Calculated properties

Au1 Ga5 Sc6 (space group No. 65); r²SCAN; mean Bader charge (Sc) 1.44 e; mean Bader charge (Au) -1.82 e; mean Bader charge (Ga) -1.36 e
Co2 Ti1 Y2 (space group No. 71); r²SCAN; mean Bader charge (Y) 1.42 e; mean Bader charge (Ti) 0.55 e; mean Bader charge (Co) -1.70 e
CaBe(PO4)F (space group P21/c); r²SCAN; mean Bader charge (Ca) 1.69 e; mean Bader charge (Be) 1.77 e; mean Bader charge (P) 3.90 e; mean Bader charge (O) -1.62 e; mean Bader charge (F) -0.89 e
Ga4 Ir5 Ti1 (space group No. 123); r²SCAN; mean Bader charge (Ti) 1.60 e; mean Bader charge (Ir) -0.99 e; mean Bader charge (Ga) 0.84 e